DFT results

Q: What does revTPSS give for O6SnTi2 (P-31m)?
A: The unit cell volume is 99.10 Å³ and the number of formula units Z is 1.

Task: estimate the PBEsol result for Hf6PtSn (R-3).
Answer: unit cell volume (hexagonal axes) 475.8 Å³ and number of formula units Z 3